Calculated properties

When titanite-type CaGe2O5 (No. 15) is calculated with rigid-ion Morse (force field), the volume of the unit cell (Z = 4) is 378.2 Å³.
We ran r2SCAN on Sn2 Sr1 Te3 (No. 164) and found that its unit cell volume is 207.0 Å³ and its number of formula units Z is 1.
We ran PBEsol on Ge2 Si1 (No. 225) and found that its cell volume V is 231.4 Å³ and its number of atoms in the cell is 12.
We ran r²SCAN+SOC on Sc2ZrZn3 (P4/mmm) and found that its conventional cell volume (Z = 1) is 110.5 Å³.